Crystal & Space group & Case & Functional & Remark & Result & lab value \\
\hline
CsBaPaO4 & I4mm & - & r2SCAN shifted to the HSE06 gap with spin–orbit coupling & - & E_onset (direct absorption, α = 1/μm) 5.05 eV; theoretical energy difference ΔE (absorption onset minus band gap) 0.40 eV; E_onset (direct absorption, α = 10/μm) 5.94 eV; direct absorption coefficient at 589 nm 0.00 per μm; maximum theoretical PV efficiency for a 0.5-micrometer-thick absorber (direct absorption only) 0.0 % & - \\
tetragonal KCuH2 & I-42d, no. 122 & - & DD-r2SCANH & - & theoretical band gap 3.9 eV & - \\
film of WS2(0001) on AlInAs2(112) [zincblende (110)] & - & - & r2SCAN+rVV10 & - & ideal work of separation (W_sep) 0.24 J/m2; smallest cross-interface atomic separation 3.18 Å; interface dipole Δ 0.03 eV & - \\
tetragonal Ag2GaBS4 & I-4, no. 82 & Si substituting for Ga & HSE & - & transition level (+1/−1) above Ev 2.10 eV; transition level (+1/−1) below Ec 0.72 eV & - \\
CsY(BH4)4 & I41/a & - & r2SCAN shifted to the HSE06 gap & - & E_onset (direct absorption, α = 1/μm) 7.42 eV; theoretical energy difference ΔE (absorption onset minus band gap) 0.02 eV; E_onset (direct absorption, α = 10/μm) 7.53 eV; direct absorption coefficient at 589 nm 0.00 per μm; maximum theoretical PV efficiency for a 0.5-micrometer-thick absorber (direct absorption only) 0.0 % & - \\
tetragonal ordered In0.75Ga0.25Sb & I-42m, no. 121 & - & MACE-MPA-0 (machine-learned potential) & - & frequency of the lowest Γ-point optical mode (negative values denote imaginary frequencies) 47.44 cm⁻¹ & - \\
tetragonal MgCdSi2P4 & I-4, no. 82 & electrons & r2SCAN with spin–orbit coupling & - & (PF/τ)_max (300 K) 7.3 ×10¹⁰ W/(m K² s); (PF/τ)_max (600 K) 24 ×10¹⁰ W/(m K² s); (PF/τ)_max (900 K) 46 ×10¹⁰ W/(m K² s) & - \\
Hg2ZnSTe2 & I-4m2 & - & PET-OMAD-S+D3(BJ) (machine-learned potential) & - & elastic stiffness coefficient c44 19.98 GPa; νH 0.375; speed of sound (longitudinal, polycrystalline) 3.149 km s⁻¹; polycrystalline shear wave velocity 1.410 km s⁻¹; ΘD (elastic) 155.7 K & - \\
CdZnTe2(112) [zincblende (110)] covered by ZnTe(110) & - & - & r2SCAN+rVV10 with HSE06 band edges & - & valence band step from CdZnTe2 to ZnTe 0.00481 eV; conduction band step from CdZnTe2 to ZnTe 0.509 eV & - \\
monoclinic InB3O6 & C2, no. 5 & - & r²SCAN & - & volume per atom 12 Å³ per atom & - \\
monoclinic CrBr2Cl & C2/m, no. 12 & - & r2SCAN with spin–orbit coupling & - & Br orbital moment for magnetization along the b axis 0.004 μ_B & - \\
tetragonal BaAgCu2F8 & I-4, no. 82 & - & r²SCAN & - & Ag local moment -0.13 μ_B & - \\
post-perovskite CaRuO3 & - & - & r²SCAN & - & rigidity modulus 92.3 GPa; elastic modulus 236 GPa; Poisson ratio (ν) 0.28; mass density 5.63 g cm⁻³; bulk modulus B 173 GPa; elastic anisotropy index Aᵁ 0.49 & - \\
tetragonal TiMn2Al5 & I4/mmm, no. 139 & - & r²SCAN & - & titanium electric field gradient (Vzz) -0.52 ×10²¹ V/m²; asymmetry parameter η of the Ti EFG tensor 0.00; magnitude of the Ti quadrupole coupling constant 3.13 MHz; highest ν_NQR(Ti) 0.671 MHz; manganese electric field gradient (Vzz) 3.78 ×10²¹ V/m²; asymmetry parameter η of the Mn EFG tensor 0.00 & - \\
hexagonal Sc2O2S(0001) & P63/mmc, no. 194 & top layer O, then Sc & r²SCAN & - & surface formation energy 1.0 J/m2 & - \\
monoclinic BaFeMo2O8 & C2/m, no. 12 & - & r2SCAN+U & - & slope of Eg versus pressure -53.6 meV/GPa; theoretical band gap volume deformation potential 3.22 eV; theoretical logarithmic volume derivative of the minimum direct bandgap 3.13 eV; d(log moment)/d(log volume) -0.04; bulk modulus B 60.1 GPa & - \\
orthorhombic BaSc2Te4 & Pnma, no. 62 & La substituting for Ba, in the growth that favours it most & r2SCAN+rVV10 with HSE06 band edges & - & E_f(q = +1, EF = E_VBM) -0.87 eV; E_f(q = 0, EF = E_VBM) 0.15 eV & - \\
ZrNi2Au & I-4m2 & - & r²SCAN & - & L* (CIELAB colour) 80; a* -2; CIELAB yellow-blue coordinate b* -1; CIE 1976 a,b chroma 2 & - \\
delta-GeS2 & I41/acd & electrons & r2SCAN with spin–orbit coupling & - & (PF/τ)_max (300 K) 8.0 ×10¹⁰ W/(m K² s); (PF/τ)_max (600 K) 19 ×10¹⁰ W/(m K² s); (PF/τ)_max (900 K) 26 ×10¹⁰ W/(m K² s) & - \\
tetragonal ordered LiMg0.25Cd0.75 & P-4m2, no. 115 & - & r²SCAN & - & density of states at the Fermi level 0.34 per eV per atom & - \\
cubic ZnMo2O4 & Fd-3m, no. 227 & - & r2SCAN+U & - & energy above the hull (EAH) 0.0 meV atom⁻¹; mass density 6.34 g cm⁻³ & - \\
a-Ti-B-Ta (31 at.% B and 20 at.% Ta, balance Ti) & - & - & r²SCAN & a learned potential made the glass & ρ 7.55 g cm⁻³ & - \\
monoclinic LiMgCo3Sn3 & C2/m, no. 12 & - & r²SCAN & - & net magnetic moment μ 0.5 Bohr magnetons per atom & - \\
monoclinic Sr2BiSbO6 & C2/m, no. 12 & - & DFT-LDA & doubtful: it includes the strain energy of another functional's geometry & formation energy from the elements -2.4 eV per atom & - \\
monoclinic Cd2ZnTe3 & Cc, no. 9 & Sm substituting for Cd, site 4a at 0 0.08 0, in the growth that favours it most & r2SCAN+rVV10 with HSE06 band edges & - & formation energy (EF = Eg/2) 1.30 eV & - \\
trigonal LiVTeO6 & P-31c, no. 163 & - & r2SCAN shifted to the HSE06 gap & - & E_onset (direct absorption, α = 1/μm) 3.11 eV; theoretical energy difference ΔE (absorption onset minus band gap) 0.27 eV; E_onset (direct absorption, α = 10/μm) 3.29 eV; direct absorption coefficient at 589 nm 0.00 per μm; maximum theoretical PV efficiency for a 0.5-micrometer-thick absorber (direct absorption only) 3.2 % & - \\
monoclinic CsLiSeO3·2H2O & Cm, no. 8 & - & r²SCAN & - & 2p orbital population per O atom (occupied states) 5.0; band center ε_2p − E_VBM of occupied O states -2.85 eV & - \\
film of Zr2InN(0001) on PbS(111) & - & - & r2SCAN+rVV10 & - & smallest cross-interface atomic separation 2.54 Å; interface dipole Δ 0.99 eV & - \\
GdRh & Pm-3m & - & r2SCAN+D3 & - & net magnetic moment μ 3.5 Bohr magnetons per atom & GdRh (phase not stated): saturation moment per atom 3.3 μB (4.2 K) \\
rutile CrO2(100) & P42/mnm, no. 136 & top layer O, then Cr & r²SCAN & - & work function 6.5 eV & - \\
rhombohedral La6ZrO12 & R-3, no. 148 & - & r²SCAN & has imaginary modes & softest phonon mode frequency (negative if unstable) -84 cm⁻¹ & - \\
GeO2N & Pm & - & r2SCAN and r2SCAN+rVV10 & - & refractive index with the optical electric field at polar angle 8° from the z-axis and azimuthal angle 180° from the x-axis 1.519; refractive index with the optical electric field at polar angle 82° from the z-axis and azimuthal angle 0° from the x-axis 1.632; n (E ∥ b) 1.666 & - \\